MnCr3(PO4)6 (space group P1) was studied in r2SCAN+U, where its modulus of rigidity (G) equals 48.8 GPa, its modulus of elasticity equals 118 GPa, its Poisson's ratio σ equals 0.20, its crystallographic density Dx equals 3.15 g/cm³, its bulk modulus equals 65.9 GPa and its elastic anisotropy (universal index) equals 0.45. Sc6Ir5Ga (space group Immm) was studied in r2SCAN, where its modulus of rigidity (G) equals 74.2 GPa, its modulus of elasticity equals 193 GPa, its Poisson's ratio σ equals 0.30, its crystallographic density Dx equals 10.7 g/cm³, its bulk modulus equals 161 GPa and its elastic anisotropy (universal index) equals 0.22. Ca2Cr3O8 (space group P-1) was studied in r2SCAN+U, where its modulus of rigidity (G) equals 58.5 GPa, its modulus of elasticity equals 154 GPa, its Poisson's ratio σ equals 0.32, its crystallographic density Dx equals 3.97 g/cm³, its bulk modulus equals 140 GPa and its elastic anisotropy (universal index) equals 1.0. Within r2SCAN, ThAs2 (thorium diarsenide) (space group Pnma) is found to have a modulus of rigidity (G) of 56.5 GPa, a modulus of elasticity of 141 GPa, a Poisson's ratio σ of 0.25, a crystallographic density Dx of 8.71 g/cm³, a bulk modulus of 95.1 GPa and an elastic anisotropy (universal index) of 0.23. Ga3O(NO2)3(NO3)4 (space group R3) was studied in r2SCAN, where its modulus of rigidity (G) equals 4 GPa and its modulus of elasticity equals 12 GPa. When BeAl2O4 (Pnma) is measured, the Young's modulus is 446 GPa. When BeAl2O4 (olivine, Pnma) is measured, the shear modulus is 158.58 GPa (298 K, Hill average from single-crystal constants, ultrasonic pulse). Within r2SCAN, BeAl2O4 (space group P-3m1) is found to have a modulus of rigidity (G) of 153 GPa and a modulus of elasticity of 375 GPa. Ba2ZnGe2O7 (space group P-421m) was studied in r2SCAN+U, where its modulus of rigidity (G) equals 36 GPa and its modulus of elasticity equals 94 GPa. Ta6W3Ru (space group P21/m) was studied in r2SCAN, where its modulus of rigidity (G) equals 88.0 GPa, its modulus of elasticity equals 236 GPa, its Poisson's ratio σ equals 0.34, its crystallographic density Dx equals 17.2 g/cm³, its bulk modulus equals 251 GPa and its elastic anisotropy (universal index) equals 0.13. Within r2SCAN+U, AgCu4Ta3O12 (space group P-1) is found to have a modulus of rigidity (G) of 86 GPa and a modulus of elasticity of 226 GPa. NaGdCl4 (space group P-1) was studied in r2SCAN+rVV10, where its modulus of rigidity (G) equals 13 GPa and its modulus of elasticity equals 34 GPa. MgInF5 (space group C2/c) was studied in r2SCAN, where its modulus of rigidity (G) equals 41.8 GPa, its modulus of elasticity equals 109 GPa, its Poisson's ratio σ equals 0.31, its crystallographic density Dx equals 4.25 g/cm³, its bulk modulus equals 94.0 GPa and its elastic anisotropy (universal index) equals 2.4. Within r2SCAN, FeIr2 (space group Immm) is found to have a modulus of rigidity (G) of 140 GPa and a modulus of elasticity of 359 GPa.